DFT results

silicon monosulfide [Cmc2$_{1}$, No. 36] was studied in r2SCAN+D4, where its highest directional κ$_{L}$ at room temperature (r2SCAN+vdW) equals 16.3 W m-1 K-1.
Within r2SCAN+rVV10, ZrSeS [P$\bar{3}$m1, No. 164] (temperature: 300) is found to have a highest directional κ$_{L}$ at room temperature (r2SCAN+vdW) of 12.7 W m-1 K-1, an average lattice thermal conductivity κ$_{L}$ at room temperature without isotope scattering (Boltzmann transport equation, r2SCAN) of 9.12 W m-1 K-1, a r2SCAN BTE 4ph share of heat-carrying phonon scattering at room temperature of 6.3 %, a mean free path above which phonons carry half of the heat at room temperature (Boltzmann transport, r²SCAN) of 65.9 nm, a κ$_{lat}$ along the a axis at room temperature from the phonon Boltzmann equation in r2SCAN of 12.70 W m-1 K-1 and a b-axis κ$_{l}$ at room temperature obtained by solving the BTE with the r²SCAN functional of 12.70 W m-1 K-1.
HfAs$_{2}$S$_{2}$ [R$\bar{3}$m, No. 166] (temperature: 300) was studied in r2SCAN+rVV10 (remark: without scattering by electrons), where its highest directional κ$_{L}$ at room temperature (r2SCAN+vdW) equals 28.2 W m-1 K-1, its average lattice thermal conductivity κ$_{L}$ at room temperature without isotope scattering (Boltzmann transport equation, r2SCAN) equals 19.14 W m-1 K-1, its κ$_{lat}$ along the a axis at room temperature from the phonon Boltzmann equation in r2SCAN equals 28.22 W m-1 K-1, its b-axis κ$_{l}$ at room temperature obtained by solving the BTE with the r²SCAN functional equals 28.22 W m-1 K-1 and its lattice thermal conductivity along the c axis at room temperature (BTE, r2SCAN) equals 0.80 W m-1 K-1.